Calculated properties

r2SCAN+rVV10 predicts that C$_{7}$H$_{7}$BBr$_{2}$O$_{4}$ (space group P-1) has a cell volume (Z = 2) of 499.4 Å³. DFT-r2SCAN predicts that BiO$_{4}$Y (space group I4$_{1}$/amd) has a cell volume of 374.1 Å³ and a number of formula units Z of 4.